crystal, space group, case, observed, method, remark, result
Ce2PuS6, Immm, -, -, r2SCAN, -, E above hull 41 meV per atom; cohesive energy Ec 5.17 eV per atom; volumetric mass density 5.69 g cm⁻³; energy of formation including the spin-orbit interaction -1.955 eV per atom
rhombohedral P1 Pt3 Te4 Y8, #166, -, -, r2SCAN+rVV10, -, principal EFG component Vzz at the P site 0.51 ×10²¹ V/m²; EFG asymmetry parameter η at the P site 0.00
tetragonal Au4 Hf1, #87, "+1% strain along the [001] axis, no transverse cell relaxation", -, PBEsol, -, electronic density of states near the Fermi level (within about 0.2 eV) 0.295 states/eV per atom; strain energy 1.109 meV per atom; uniaxial tensile stress (negative in compression) 2.025 GPa
trigonal Bi1 Mn2 O6, #162, -, -, r2SCAN+U, -, Mn-projected spin moment magnitude from a calculation with spin-orbit coupling 2.56 Bohr magnetons
α-Al4SiC4, -, -, -, r2SCAN, -, root mean square displacement (RMSD) of carbon atoms along a single axis at 0 K 5.0 pm; root mean square displacement (RMSD) of carbon atoms along a single axis at 300 K 6.1 pm; root mean square displacement (RMSD) of aluminum atoms along a single axis at 0 K 4.5 pm; root mean square displacement (RMSD) of aluminum atoms along a single axis at 300 K 6.3 pm; root mean square displacement (RMSD) of silicon atoms along a single axis at 0 K 4.1 pm; root mean square displacement (RMSD) of silicon atoms along a single axis at 300 K 5.5 pm
full-Heusler Co2FeAl, -, -, -, PBEsol+DMFT, -, largest long-lived d-shell local moment in the paramagnetic state 2.546 Bohr magnetons; max. d-shell μ_inst 2.762 Bohr magnetons
tetragonal Cu1 Ga1 Mg2 S4, #121, zinc substituting for copper (ZnCu), -, r2SCAN with HSE06 band edges, further charges may be stable, unpaired-spin count for q = +1 0.00; unpaired-spin count for q = 0 1
Ni5(PO4)2(P2O7)2, P21/c, -, -, r2SCAN+U, -, ΔEf -1.9 eV per atom
Rh3IrGe4, Pm, -, -, r2SCAN, -, unscreened free-carrier plasma energy ħω_p 4.25 eV; smallest principal Drude plasma energy ħω_p 2.55 eV; lowest plasmon energy ħω_pl 20.57 eV; absorptance averaged over the solar spectrum in the opaque limit 51 %; luminous transmittance of a 10 nm thick film 23 %; spectral width of the indefinite-permittivity range 0.27 eV
amorphous Hf51Al29Ta20 oxide, -, -, -, r2SCAN+rVV10, a learned potential made the glass; this method failed its lab check; its conductivities tend to be low, Allen–Feldman thermal conductivity κAF at T = 600 K 0.929 W/m·K
rhombohedral MnTiF6 (manganese hexafluorotitanate), #148, -, "MnTiF6 (VF3 type, R-3c): density = 3.09 g/cm³ (powder, X-ray density)", r2SCAN+U, -, E above hull 0.0 meV per atom; volumetric mass density 3.21 g cm⁻³
BaSrLaBiO6, P-1, -, -, r2SCAN, -, absolute value of eQV_zz/h at the strontium nucleus 46.9 MHz; highest Sr NQR frequency 7.81 MHz
monoclinic Mo1 Se4 Sn1, #8, under an applied pressure of 4 GPa, -, rev-vdW-DF2, -, calculated energy gap 0.0 eV
orthorhombic As4 Ca2 Ir3, #69, -, -, r2SCAN, -, interband imaginary permittivity ε″ at 0.5 eV 12; interband imaginary permittivity ε″ at 0.75 eV 7.4; interband imaginary permittivity ε″ at 1 eV 13; interband imaginary permittivity ε″ at 1.25 eV 11; interband imaginary permittivity ε″ at 1.5 eV 13; interband imaginary permittivity ε″ at 2 eV 17
triclinic C18H34MnN4O14, #2, -, -, r2SCAN+rVV10, -, principal EFG component Vzz at the Mn site -3.00 ×10²¹ V/m²; EFG asymmetry parameter η at the Mn site 0.61; absolute value of eQV_zz/h at the manganese nucleus 23.9 MHz; highest Mn NQR frequency 6.74 MHz
PtRu2(NH3)10Cl10, C2/m, -, -, r2SCAN+rVV10, -, principal EFG component Vzz at the Ru site -23.0 ×10²¹ V/m²; EFG asymmetry parameter η at the Ru site 0.33; absolute value of eQV_zz/h at the ruthenium nucleus 256 MHz; highest Ru NQR frequency 75.0 MHz